Computed values

When C12H10Cl2HgN4 (P-1) is calculated with r²SCAN+rVV10, the bulk modulus B_0 is 14 GPa.